DFT results

r2SCAN + SOC gives monoclinic K2CaHfSe4 (space group P2/m, no. 10) a valence-band spin splitting Δv of 0.00 meV, a linear-in-k valence-band spin-splitting parameter of 0.00 eV Å, a conduction-electron spin splitting of 0.00 meV and a conduction-band spin-splitting constant α of 0.00 eV Å.
r2SCAN + SOC gives orthorhombic Sc3AlO6 (space group Cmc21, no. 36) a valence-band spin splitting Δv of 1 meV and a conduction-electron spin splitting of 0.00 meV.
r2SCAN + SOC gives tetragonal Cs2GeI2Br4 (space group I4/mmm, no. 139) a valence-band spin splitting Δv of 0.00 meV, a linear-in-k valence-band spin-splitting parameter of 0.00 eV Å, a conduction-electron spin splitting of 0.00 meV and a conduction-band spin-splitting constant α of 0.00 eV Å.
r2SCAN + SOC predicts that rhombohedral CsSbO3 (space group R-3, no. 148) has a valence-band spin splitting Δv of 0.00 meV, a linear-in-k valence-band spin-splitting parameter of 0.00 eV Å, a conduction-electron spin splitting of 0.00 meV and a conduction-band spin-splitting constant α of 0.00 eV Å.
r2SCAN + SOC predicts that monoclinic C6H20Cl2N4O4S (space group C2/c, no. 15) has a valence-band spin splitting Δv of 0.00 meV, a linear-in-k valence-band spin-splitting parameter of 0.00 eV Å, a conduction-electron spin splitting of 0.00 meV and a conduction-band spin-splitting constant α of 0.00 eV Å.
r2SCAN + SOC gives triclinic C18H12FNO3 (space group P-1, no. 2) a valence-band spin splitting Δv of 0.00 meV, a linear-in-k valence-band spin-splitting parameter of 0.00 eV Å, a conduction-electron spin splitting of 0.00 meV and a conduction-band spin-splitting constant α of 0.00 eV Å.
r2SCAN + SOC predicts that CeSbO4Cl (space group C2/m) has a valence-band spin splitting Δv of 0.00 meV, a linear-in-k valence-band spin-splitting parameter of 0.00 eV Å, a conduction-electron spin splitting of 0.00 meV and a conduction-band spin-splitting constant α of 0.00 eV Å.
r2SCAN + SOC gives double perovskite Cs2NaScCl6 a valence-band spin splitting Δv of 0.00 meV, a linear-in-k valence-band spin-splitting parameter of 0.00 eV Å, a conduction-electron spin splitting of 0.00 meV and a conduction-band spin-splitting constant α of 0.00 eV Å.
r2SCAN + SOC predicts that orthorhombic YVNi2Sn2 (space group Pmn21, no. 31) has a valence-band spin splitting Δv of 1 meV, a conduction-electron spin splitting of 10 meV and a conduction-band spin-splitting constant α of 0.28 eV Å.
r2SCAN + SOC predicts that monoclinic Rb3AlS3 (space group C2/m, no. 12) has a valence-band spin splitting Δv of 0.00 meV, a linear-in-k valence-band spin-splitting parameter of 0.00 eV Å, a conduction-electron spin splitting of 0.00 meV and a conduction-band spin-splitting constant α of 0.00 eV Å.
r2SCAN + SOC gives C13H13ClN4O (space group P-1) a valence-band spin splitting Δv of 0.00 meV, a linear-in-k valence-band spin-splitting parameter of 0.00 eV Å, a conduction-electron spin splitting of 0.00 meV and a conduction-band spin-splitting constant α of 0.00 eV Å.
r2SCAN + SOC gives argyrodite-type Cu7PS6 (space group P213, no. 198) a valence-band spin splitting Δv of 0.00 meV and a conduction-electron spin splitting of 0.00 meV.
r2SCAN + SOC predicts that Ca2AcNbN4 (space group Pmn21) has a valence-band spin splitting Δv of 57 meV, a linear-in-k valence-band spin-splitting parameter of 0.52 eV Å, a conduction-electron spin splitting of 1 meV and a conduction-band spin-splitting constant α of 0.09 eV Å.
r2SCAN + SOC predicts that Bi2Ti3(PO4)6 (space group R3) has a valence-band spin splitting Δv of 0.00 meV, a conduction-electron spin splitting of 7 meV and a conduction-band spin-splitting constant α of 0.11 eV Å.
r2SCAN + SOC gives monoclinic Ga3O3N (space group Pm, no. 6) a valence-band spin splitting Δv of 0.00 meV and a conduction-electron spin splitting of 0.00 meV.
r2SCAN + SOC gives rhombohedral CaC2 (space group R-3m, no. 166) a valence-band spin splitting Δv of 0.00 meV, a linear-in-k valence-band spin-splitting parameter of 0.00 eV Å, a conduction-electron spin splitting of 0.00 meV and a conduction-band spin-splitting constant α of 0.00 eV Å.